{"formula": "MgInSnP", "sg": "P4mm", "xc": "r2SCAN", "unit cell volume [Å³]": 103.4, "number of formula units Z": 1}
{"formula": "Ga₂NiLu", "sg": "Cmcm, orthorhombic", "xc": "r2SCAN", "unit cell volume (Z = 4) [Å³]": 259.7}
{"formula": "BeRb₄AsP", "sg": "R3m, rhombohedral", "xc": "PBEsol", "unit cell volume (hexagonal axes, 21 atoms) [Å³]": 760.0}
{"formula": "Al₆PtCoNb₄", "sg": "P3̄m1, trigonal", "xc": "PBEsol", "unit cell volume [Å³]": 179.3, "number of atoms in the cell": 12}
{"formula": "AgLa₃SiS₇", "sg": "P6₃, hexagonal", "xc": "r2SCAN", "unit cell volume [Å³]": 554.6, "number of atoms in the cell": 24}
{"formula": "FePd", "sg": "P3m1", "xc": "PBEsol", "unit cell volume (Z = 2) [Å³]": 53.05}
{"formula": "ordered Hg₀.₇₅Zn₀.₂₅Te", "sg": "R3m, rhombohedral", "xc": "vdW-DF3-opt2", "unit cell volume (hexagonal axes, 24 atoms) [Å³]": 816.8}
{"formula": "IrBiTe", "sg": "P2₁/c, monoclinic", "xc": "r2SCAN+rVV10", "unit cell volume [Å³]": 291.6, "number of formula units Z": 4, "volume per atom [Å³]": 24.30}
{"formula": "VCuLiF₇", "sg": "C2/c, monoclinic", "xc": "r2SCAN+U", "unit cell volume (40 atoms) [Å³]": 533.2}
{"formula": "IrSr₅Ba₄", "sg": "I4/mmm, tetragonal", "xc": "r2SCAN", "unit cell volume (Z = 2) [Å³]": 1089}
{"formula": "Nb₁₃ZrSc", "sg": "I4mm, tetragonal", "xc": "r2SCAN", "unit cell volume [Å³]": 563.7, "number of atoms in the cell": 30}
{"formula": "HfFeGa5", "sg": "P4/mmm", "xc": "HSE12s", "unit cell volume (Z = 1) [Å³]": 110.3, "volume per atom [Å³]": 15.76}
{"formula": "Pd6GeSi2", "sg": "P-62m", "xc": "r2SCAN", "unit cell volume (Z = 1) [Å³]": 130.6}
{"formula": "Cs₂GeBrCl₃", "sg": "Aem2, orthorhombic", "xc": "r2SCAN+rVV10", "unit cell volume (Z = 4) [Å³]": 986.7, "volume per atom [Å³]": 35.24}
{"formula": "KFe2S3", "sg": "Cmcm", "xc": "r2SCAN", "remark": "doubtful", "unit cell volume (24 atoms) [Å³]": 485.9}
{"formula": "MgSe (magnesium selenide)", "sg": "Pm3̄n, cubic", "xc": "r2SCAN+rVV10", "unit cell volume [Å³]": 385.9, "number of atoms in the cell": 12}
{"formula": "RaTe₃", "sg": "P4̄2₁m, tetragonal", "xc": "r2SCAN+rVV10", "unit cell volume [Å³]": 294.7, "number of atoms in the cell": 8, "volume per atom [Å³]": 36.84}
{"formula": "AgAlSe₂ (silver aluminum selenide)", "sg": "P4̄m2, tetragonal", "xc": "r2SCAN", "unit cell volume [Å³]": 98.35, "number of atoms in the cell": 4, "volume per atom [Å³]": 24.59}
{"formula": "3R-indium monoselenide", "xc": "PBE0", "unit cell volume (hexagonal axes) [Å³]": 387.7, "number of atoms in the cell": 12}
{"formula": "Na3U2Sb4", "sg": "P63/mcm", "xc": "PBE", "unit cell volume (Z = 2) [Å³]": 479.0}
{"formula": "GaCa₂SbO₆", "sg": "R3, rhombohedral", "xc": "r2SCAN+rVV10", "unit cell volume (hexagonal axes) [Å³]": 372.6, "number of formula units Z": 3}
{"formula": "InBN2", "sg": "P-4m2", "xc": "LDA", "unit cell volume (4 atoms) [Å³]": 39.10}
{"formula": "Fe₃PuB₂", "sg": "P6/mmm, hexagonal", "xc": "PBEsol", "remark": "doubtful", "unit cell volume [Å³]": 62.68, "number of formula units Z": 1, "volume per atom [Å³]": 10.45}
{"formula": "SrNiO₃ (strontium nickelate)", "sg": "P6₃mc, hexagonal", "xc": "PBEsol", "unit cell volume (10 atoms) [Å³]": 118.4, "volume per atom [Å³]": 11.84}
{"formula": "Cu₂MnF₆", "sg": "P2₁/c, monoclinic", "xc": "PBE+U", "unit cell volume [Å³]": 225.5, "number of atoms in the cell": 18}
{"formula": "CaSrBa₂S₄", "sg": "P2/m, monoclinic", "xc": "AM05", "unit cell volume [Å³]": 227.8, "number of formula units Z": 1}
{"formula": "In2NI", "sg": "R3m", "xc": "PBE+D3(BJ)", "unit cell volume (hexagonal axes) [Å³]": 310.1, "number of atoms in the cell": 12}
{"formula": "Be₂Cd₃S₅", "sg": "R3m, rhombohedral", "xc": "PBE", "unit cell volume (hexagonal axes) [Å³]": 635.2, "number of formula units Z": 3}
{"formula": "ScGaN2", "sg": "R-3m", "xc": "PET-OMat-S+D3(BJ) (machine-learned potential)", "unit cell volume (hexagonal axes) [Å³]": 124.7, "number of formula units Z": 3}
{"formula": "NiTaO4", "sg": "Cmmm", "xc": "MACE-MPA-0 (machine-learned potential)", "unit cell volume (12 atoms) [Å³]": 138.2}
{"formula": "Ni₁₃Tb₃B₂", "sg": "P6/mmm, hexagonal", "xc": "PBE", "unit cell volume (18 atoms) [Å³]": 230.2}
{"formula": "Si₃GeO₈", "sg": "C2, monoclinic", "xc": "PBEsol", "unit cell volume [Å³]": 354.6, "number of formula units Z": 2, "volume per atom [Å³]": 14.78}